triclinic C7H3FIN (P-1) by r2SCAN+rVV10 => unit cell volume 732.7 Å³, number of formula units Z 4
monoclinic Sc3IrC4 (C2/m) by DFT (r2SCAN) => unit cell volume 371.2 Å³, number of atoms in the cell 32
cubic Mg2PdAu (Fm-3m) by DFT (r2SCAN) => unit cell volume 264.6 Å³, number of atoms in the cell 16
Sc4SbTe4 (C2/m) by DFT (r2SCAN) => unit cell volume 504.9 Å³, number of formula units Z 2
Bi4O7 (P-1) by HSEsol => unit cell volume 333.1 Å³, number of formula units Z 2
NaLaTi2O6 (Fm-3m) by DFT (r2SCAN) => unit cell volume (40 atoms) 465.5 Å³
LiSrZrNbO6 (F-43m) by DFT-LDA => unit cell volume (Z = 4) 522.2 Å³, volume per atom 13.05 Å³
orthorhombic BaZn2O3 (Immm) by DFT (PBEsol) => unit cell volume (12 atoms) 156.9 Å³
hexagonal TaC (P6_3mc) by DFT (PBE) => unit cell volume 225.7 Å³, number of formula units Z 8, volume per atom 14.11 Å³
tetragonal CoPdP (P4/nmm) by DFT-LDA => unit cell volume (Z = 2) 71.68 Å³
orthorhombic LiNi2ScO4 (Cmmm) by DFT (r2SCAN) => unit cell volume (Z = 2) 149.8 Å³
monoclinic YLuCl6 (C2) by PBE+D3(BJ) => unit cell volume 471.9 Å³, number of formula units Z 2